First-principles data

LaNiCu2 [P-1] by DFT-r2SCAN -> unscreened free-electron (Drude) plasma energy 3.30 eV, smallest principal Drude plasma energy ħω_p 2.78 eV, energy of the lowest plasmon mode 11.73 eV, total solar absorptance of an opaque surface 43 %, visible transmittance T_vis at a film thickness of 10 nm 24 %, width of the photon-energy range with hyperbolic dispersion 0.00 eV
Mg7Zn2Ga2 [C2/m] by DFT-r2SCAN -> unscreened free-electron (Drude) plasma energy 5.99 eV, smallest principal Drude plasma energy ħω_p 5.47 eV, energy of the lowest plasmon mode 12.13 eV, plasmonic quality factor −ε_1/ε_2 at 633 nm 1.4, total solar absorptance of an opaque surface 17 %, visible transmittance T_vis at a film thickness of 10 nm 15 %
Ca2PdZn4Si3 [P-4m2] by DFT-r2SCAN -> unscreened free-electron (Drude) plasma energy 4.30 eV, smallest principal Drude plasma energy ħω_p 2.92 eV, energy of the lowest plasmon mode 13.87 eV, total solar absorptance of an opaque surface 47 %, visible transmittance T_vis at a film thickness of 10 nm 26 %, width of the photon-energy range with hyperbolic dispersion 0.00 eV
Ca2Sc2Sn2O [I4/mmm] by DFT-r2SCAN -> unscreened free-electron (Drude) plasma energy 1.53 eV, smallest principal Drude plasma energy ħω_p 1.22 eV, energy of the lowest plasmon mode 13.08 eV, total solar absorptance of an opaque surface 58 %, visible transmittance T_vis at a film thickness of 10 nm 34 %, width of the photon-energy range with hyperbolic dispersion 0.00 eV
BaCaPtSi3 [Fmmm] by DFT-r2SCAN -> unscreened free-electron (Drude) plasma energy 2.80 eV, smallest principal Drude plasma energy ħω_p 1.56 eV, energy of the lowest plasmon mode 12.30 eV, total solar absorptance of an opaque surface 56 %, visible transmittance T_vis at a film thickness of 10 nm 42 %, width of the photon-energy range with hyperbolic dispersion 0.00 eV
AgIn4Sn4 [I-42m] by DFT-r2SCAN -> unscreened free-electron (Drude) plasma energy 6.60 eV, energy of the lowest plasmon mode 12.14 eV, plasmonic quality factor −ε_1/ε_2 at 633 nm 1.6, total solar absorptance of an opaque surface 17 %, visible transmittance T_vis at a film thickness of 10 nm 17 %, width of the photon-energy range with hyperbolic dispersion 0.00 eV
TaIrAl2 [P4/mmm] by DFT-r2SCAN -> unscreened free-electron (Drude) plasma energy 4.91 eV, smallest principal Drude plasma energy ħω_p 4.84 eV, energy of the lowest plasmon mode 20.43 eV, total solar absorptance of an opaque surface 43 %, visible transmittance T_vis at a film thickness of 10 nm 21 %, width of the photon-energy range with hyperbolic dispersion 0.00 eV
YZnAl3 [I4mm] by DFT-r2SCAN -> unscreened free-electron (Drude) plasma energy 3.93 eV, smallest principal Drude plasma energy ħω_p 3.84 eV, energy of the lowest plasmon mode 14.19 eV, total solar absorptance of an opaque surface 38 %, visible transmittance T_vis at a film thickness of 10 nm 15 %, width of the photon-energy range with hyperbolic dispersion 0.00 eV
BaPt2Cu [R-3m] by DFT-r2SCAN -> unscreened free-electron (Drude) plasma energy 5.02 eV, smallest principal Drude plasma energy ħω_p 2.21 eV, energy of the lowest plasmon mode 21.00 eV, plasmonic quality factor −ε_1/ε_2 at 633 nm 0.06, total solar absorptance of an opaque surface 47 %
MgTa4Rh5 [P4/mmm] by DFT-r2SCAN -> unscreened free-electron (Drude) plasma energy 5.75 eV, smallest principal Drude plasma energy ħω_p 5.15 eV, energy of the lowest plasmon mode 14.46 eV, total solar absorptance of an opaque surface 37 %, visible transmittance T_vis at a film thickness of 10 nm 18 %, width of the photon-energy range with hyperbolic dispersion 0.00 eV
Co2Al [Cmcm] by DFT-r2SCAN -> unscreened free-electron (Drude) plasma energy 5.52 eV, smallest principal Drude plasma energy ħω_p 4.82 eV, energy of the lowest plasmon mode 18.10 eV, plasmonic quality factor −ε_1/ε_2 at 633 nm 0.23, total solar absorptance of an opaque surface 39 %, visible transmittance T_vis at a film thickness of 10 nm 31 %
Mg4AuZn3 [R-3m] by DFT-r2SCAN -> unscreened free-electron (Drude) plasma energy 8.18 eV, smallest principal Drude plasma energy ħω_p 7.84 eV, energy of the lowest plasmon mode 11.64 eV, plasmonic quality factor −ε_1/ε_2 at 633 nm 3.0, total solar absorptance of an opaque surface 13 %, visible transmittance T_vis at a film thickness of 10 nm 24 %
MgIr2B2 [I4/mmm] by DFT-r2SCAN -> unscreened free-electron (Drude) plasma energy 3.34 eV, smallest principal Drude plasma energy ħω_p 2.51 eV, energy of the lowest plasmon mode 8.94 eV, total solar absorptance of an opaque surface 52 %, visible transmittance T_vis at a film thickness of 10 nm 17 %, width of the photon-energy range with hyperbolic dispersion 0.00 eV
ScPdSn [P-62m] by DFT-r2SCAN -> unscreened free-electron (Drude) plasma energy 2.93 eV, smallest principal Drude plasma energy ħω_p 1.25 eV, energy of the lowest plasmon mode 13.37 eV, total solar absorptance of an opaque surface 45 %, visible transmittance T_vis at a film thickness of 10 nm 19 %, width of the photon-energy range with hyperbolic dispersion 0.16 eV
YNi8In3 [R3m] by DFT-r2SCAN -> unscreened free-electron (Drude) plasma energy 3.29 eV, smallest principal Drude plasma energy ħω_p 2.85 eV, energy of the lowest plasmon mode 13.67 eV, plasmonic quality factor −ε_1/ε_2 at 633 nm 0.61, total solar absorptance of an opaque surface 36 %, visible transmittance T_vis at a film thickness of 10 nm 32 %
Y2MgAg6 [C2/m] by DFT-r2SCAN -> unscreened free-electron (Drude) plasma energy 4.15 eV, smallest principal Drude plasma energy ħω_p 3.92 eV, energy of the lowest plasmon mode 10.58 eV, plasmonic quality factor −ε_1/ε_2 at 633 nm 0.09, total solar absorptance of an opaque surface 40 %, visible transmittance T_vis at a film thickness of 10 nm 34 %